{"formula": "FePd2", "sg": "I4/mmm", "xc": "r²SCAN", "E_hull [meV per atom]": 0.0, "cohesive energy per atom [eV per atom]": 4.45, "density of states at the Fermi energy [per eV per atom]": 0.58, "band value of the electronic specific heat coefficient [mJ/(mol K²)]": 4.11, "density [g/cc]": 10.51}
{"formula": "Hf1 Sc1 Te4", "sg": "P2/m", "xc": "r²SCAN+rVV10", "E_hull [meV per atom]": 45, "cohesive energy per atom [eV per atom]": 4.53, "density of states at the Fermi energy [per eV per atom]": 0.34, "band value of the electronic specific heat coefficient [mJ/(mol K²)]": 4.80, "density [g/cc]": 6.68, "SOC-corrected formation energy [eV per atom]": -1.056}
{"formula": "Rh5Ga4Ge", "sg": "P4/mmm", "xc": "r²SCAN", "E_hull [meV per atom]": 63, "cohesive energy per atom [eV per atom]": 4.87, "density of states at the Fermi energy [per eV per atom]": 0.36, "band value of the electronic specific heat coefficient [mJ/(mol K²)]": 8.5, "density [g/cc]": 10.51}
{"formula": "Cu4 In8 La1", "sg": "I4/mmm", "xc": "r²SCAN", "E_hull [meV per atom]": 91, "cohesive energy per atom [eV per atom]": 3.12, "density of states at the Fermi energy [per eV per atom]": 0.34, "band value of the electronic specific heat coefficient [mJ/(mol K²)]": 10.3, "density [g/cc]": 8.24}
{"formula": "Sc6SnGe2Se3", "sg": "C2/m", "xc": "r²SCAN", "E_hull [meV per atom]": 45, "cohesive energy per atom [eV per atom]": 4.91, "density of states at the Fermi energy [per eV per atom]": 0.20, "band value of the electronic specific heat coefficient [mJ/(mol K²)]": 5.8, "density [g/cc]": 4.93, "SOC-corrected formation energy [eV per atom]": -1.348}
{"formula": "Cu2 Hf3 Ni1", "sg": "Cmmm", "xc": "r²SCAN", "E_hull [meV per atom]": 98, "cohesive energy per atom [eV per atom]": 5.44, "density of states at the Fermi energy [per eV per atom]": 1.01, "band value of the electronic specific heat coefficient [mJ/(mol K²)]": 14.28, "density [g/cc]": 12.19, "SOC-corrected formation energy [eV per atom]": -0.191}
{"formula": "Ga3 Rh2 Sr2", "sg": "C2/m", "xc": "r²SCAN", "E_hull [meV per atom]": 46, "cohesive energy per atom [eV per atom]": 3.94, "density of states at the Fermi energy [per eV per atom]": 0.38, "band value of the electronic specific heat coefficient [mJ/(mol K²)]": 6.37, "density [g/cc]": 6.56}
{"formula": "Ag1 In1 Mg1 Ni1", "sg": "F-43m", "xc": "r²SCAN", "E_hull [meV per atom]": 97, "cohesive energy per atom [eV per atom]": 3.03, "density of states at the Fermi energy [per eV per atom]": 0.37, "band value of the electronic specific heat coefficient [mJ/(mol K²)]": 3.52, "density [g/cc]": 7.69}
{"formula": "O7 S3 Si2 Yb4", "sg": "I41/amd", "xc": "r²SCAN", "E_hull [meV per atom]": 60, "cohesive energy per atom [eV per atom]": 5.77, "density of states at the Fermi energy [per eV per atom]": 0.90, "band value of the electronic specific heat coefficient [mJ/(mol K²)]": 34.1, "density [g/cc]": 6.94, "SOC-corrected formation energy [eV per atom]": -2.896}
{"formula": "Al8 Rh2 Ti1", "sg": "Immm", "xc": "r²SCAN", "E_hull [meV per atom]": 36, "cohesive energy per atom [eV per atom]": 4.66, "density of states at the Fermi energy [per eV per atom]": 0.28, "band value of the electronic specific heat coefficient [mJ/(mol K²)]": 7.4, "density [g/cc]": 4.63}
{"formula": "Fe2 Ir1 Ni8", "sg": "C2/m", "xc": "r²SCAN", "E_hull [meV per atom]": 35, "cohesive energy per atom [eV per atom]": 4.94, "density of states at the Fermi energy [per eV per atom]": 0.85, "band value of the electronic specific heat coefficient [mJ/(mol K²)]": 22.1, "density [g/cc]": 10.44, "SOC-corrected formation energy [eV per atom]": -0.064}
{"formula": "Au3 La1 Y2", "sg": "P4/mmm", "xc": "r²SCAN", "E_hull [meV per atom]": 52, "cohesive energy per atom [eV per atom]": 4.63, "density of states at the Fermi energy [per eV per atom]": 0.64, "band value of the electronic specific heat coefficient [mJ/(mol K²)]": 9.12, "density [g/cc]": 10.38, "SOC-corrected formation energy [eV per atom]": -0.912}
{"formula": "SrLaMg2Ni", "sg": "P4/mmm", "xc": "r²SCAN", "E_hull [meV per atom]": 44, "cohesive energy per atom [eV per atom]": 2.89, "density of states at the Fermi energy [per eV per atom]": 0.48, "band value of the electronic specific heat coefficient [mJ/(mol K²)]": 5.65, "density [g/cc]": 3.90}
{"formula": "Ag1 Au2 Zn4", "sg": "P21/m", "xc": "r²SCAN", "E_hull [meV per atom]": 72, "cohesive energy per atom [eV per atom]": 2.33, "density of states at the Fermi energy [per eV per atom]": 0.22, "band value of the electronic specific heat coefficient [mJ/(mol K²)]": 3.57, "density [g/cc]": 11.4, "SOC-corrected formation energy [eV per atom]": -0.109}
{"formula": "Sr3Zn2In2Ge4", "sg": "P-3m1", "xc": "r²SCAN", "E_hull [meV per atom]": 3, "cohesive energy per atom [eV per atom]": 3.13, "density of states at the Fermi energy [per eV per atom]": 0.05, "band value of the electronic specific heat coefficient [mJ/(mol K²)]": 1.3, "density [g/cc]": 5.42}
{"formula": "C1 Fe2 Ga1 Sc1", "sg": "Cmcm", "xc": "r²SCAN", "E_hull [meV per atom]": 103, "cohesive energy per atom [eV per atom]": 5.01, "density of states at the Fermi energy [per eV per atom]": 0.47, "band value of the electronic specific heat coefficient [mJ/(mol K²)]": 5.60, "density [g/cc]": 6.02}
{"formula": "Fe9 Hf1 W2", "sg": "R-3m", "xc": "r²SCAN", "E_hull [meV per atom]": 139, "cohesive energy per atom [eV per atom]": 5.28, "density of states at the Fermi energy [per eV per atom]": 0.57, "band value of the electronic specific heat coefficient [mJ/(mol K²)]": 16.0, "density [g/cc]": 11.06, "SOC-corrected formation energy [eV per atom]": 0.075}
{"formula": "Y3Cu", "sg": "Pnma", "xc": "r²SCAN", "E_hull [meV per atom]": 12, "cohesive energy per atom [eV per atom]": 4.17, "density of states at the Fermi energy [per eV per atom]": 1.04, "band value of the electronic specific heat coefficient [mJ/(mol K²)]": 9.84, "density [g/cc]": 4.96}
{"formula": "Cu1 Pd4 Zn8", "sg": "Pmm2", "xc": "r²SCAN", "E_hull [meV per atom]": 88, "cohesive energy per atom [eV per atom]": 2.80, "density of states at the Fermi energy [per eV per atom]": 0.25, "band value of the electronic specific heat coefficient [mJ/(mol K²)]": 7.8, "density [g/cc]": 9.07}
{"formula": "Au6 Cu1 Pd5", "sg": "Cmmm", "xc": "r²SCAN", "E_hull [meV per atom]": 26, "cohesive energy per atom [eV per atom]": 3.84, "density of states at the Fermi energy [per eV per atom]": 0.29, "band value of the electronic specific heat coefficient [mJ/(mol K²)]": 8.3, "density [g/cc]": 15.35, "SOC-corrected formation energy [eV per atom]": -0.097}
{"formula": "Mg2VRh3", "sg": "P4/mmm", "xc": "r²SCAN", "E_hull [meV per atom]": 39, "cohesive energy per atom [eV per atom]": 4.58, "density of states at the Fermi energy [per eV per atom]": 0.64, "band value of the electronic specific heat coefficient [mJ/(mol K²)]": 9.06, "density [g/cc]": 7.90}
{"formula": "Fe1 Ga6 La2", "sg": "Fm-3m", "xc": "r²SCAN", "E_hull [meV per atom]": 59, "cohesive energy per atom [eV per atom]": 3.84, "density of states at the Fermi energy [per eV per atom]": 0.32, "band value of the electronic specific heat coefficient [mJ/(mol K²)]": 6.84, "density [g/cc]": 6.92}
{"formula": "Co1 Mg1 Pt1 Zr1", "sg": "F-43m", "xc": "r²SCAN", "E_hull [meV per atom]": 26, "cohesive energy per atom [eV per atom]": 5.11, "density of states at the Fermi energy [per eV per atom]": 0.35, "band value of the electronic specific heat coefficient [mJ/(mol K²)]": 3.28, "density [g/cc]": 9.40, "SOC-corrected formation energy [eV per atom]": -0.648}
{"formula": "Ir1 Zn11 Zr1", "sg": "C2/m", "xc": "r²SCAN", "E_hull [meV per atom]": 58, "cohesive energy per atom [eV per atom]": 2.44, "density of states at the Fermi energy [per eV per atom]": 0.29, "band value of the electronic specific heat coefficient [mJ/(mol K²)]": 8.8, "density [g/cc]": 8.71, "SOC-corrected formation energy [eV per atom]": -0.203}